Computed values

LaAgZnAl (space group F-43m)
functional: r²SCAN
3d-projected electron count per Zn site in the occupied bands: 9.9
centroid of the occupied Zn 3d PDOS (E_F = 0): -7.64 eV
3p-projected electron count per Al site in the occupied bands: 2.5
centroid of the occupied Al 3p PDOS (E_F = 0): -2.34 eV

MgHgZnS3 (space group Imm2, #44)
functional: DD-r2SCANH
calculated energy band gap: 2.60 eV

C4H6Cl4Cu4N4 (space group P21/c, #14)
functional: r2SCAN+rVV10 shifted to the HSE06 gap
calculated offset of the absorption onset above the band gap: 0.09 eV
threshold energy for direct absorption of 10 per micrometer: 1.41 eV
linear absorption coefficient (direct transitions, 589 nm): 29 per μm
maximum theoretical PV efficiency for a 0.5-micrometer-thick absorber (direct absorption only): 30.6 %

ZnV2O6 (space group P-1, #2), at 300 K
functional: r²SCAN
50% quantile of the κ_L-weighted phonon frequency distribution for a 100 nm grain size: 73 cm-1
90% quantile of the κ_L-weighted phonon frequency distribution for a 100 nm grain size: 325 cm-1

Xe (space group Fm-3m, #225)
functional: rVV10
average volume per atom: 55.0 A^3/atom

K2LiZn3F12 (space group R-3m, #166)
functional: r²SCAN
E_form: -2.32 eV atom⁻¹

CrIr2Co (space group Pmmn)
functional: PBEsol+DMFT
maximum dynamically screened moment of a d shell in the paramagnetic state: 0.260 μ_B
max. d-shell μ_inst: 1.994 μ_B
mass enhancement m*/m: 1.297

YRhTe (space group F-43m, #216)
functional: HSE
lattice constant a: 6.472 angstrom
density: 7.827 g/cm3
mean distance to the closest neighbouring atom: 2.802 angstrom
average nearest-neighbor distance around Y (CN = 4): 2.802 angstrom

spinel Co2GeO4
functional: r²SCAN
average volume per atom: 10.3 A^3/atom

RbBaScSi3O9 (space group P21/c, #14), Rb_{Ba} center
functional: r2SCAN with HSE06 band edges
remark: further charges may be stable
0–0 transition energy for electron capture starting from charge state 0: 4.97 eV
relaxation energy E_rel (electron capture, initial charge 0): 1.52 eV
average phonon energy for electron capture in charge state 0: 75 meV
lower bound on the electron–phonon coupling strength (Huang–Rhys S) for electron capture at defect charge 0: 20.2
classical NMP barrier (e⁻ capture, initial charge state 0): 1.95 eV
free-to-bound emission peak (radiative electron capture, initial q = 0): 3.45 eV

Nb2Mn3Ga (space group C2)
functional: r²SCAN
niobium 4d density of states at the Fermi energy per eV per niobium atom: 0.92
manganese 3d density of states at the Fermi energy per eV per manganese atom: 0.62
gallium 4s density of states at the Fermi energy per eV per gallium atom: 0.037
gallium 4p density of states at the Fermi energy per eV per gallium atom: 0.23

ZrRh2Li (space group P4/mmm, #123)
functional: rev-vdW-DF2
lowest q = 0 optical phonon frequency ν_opt (minus sign if imaginary): 111.0 cm-1